First-principles data

Calculations on electron transport in beta-HfB₂O₅ with r2SCAN + spin-orbit coupling yield a thermopower S with 1e+18 carriers/cm³ at 300 K of -625 uV/K, a thermopower S with 1e+19 carriers/cm³ at 300 K of -428 uV/K, a thermopower S with 1e+20 carriers/cm³ at 300 K of -237 uV/K and a thermopower S with 1e+21 carriers/cm³ at 300 K of -92 uV/K.

With HSE06 + spin-orbit coupling, we obtain for electron transport in C₂H₃CuN₄ [P2₁/c] a thermopower S with 1e+18 carriers/cm³ at 300 K of -599 uV/K, a thermopower S with 1e+19 carriers/cm³ at 300 K of -401 uV/K, a thermopower S with 1e+20 carriers/cm³ at 300 K of -211 uV/K and a thermopower S with 1e+21 carriers/cm³ at 300 K of -57 uV/K.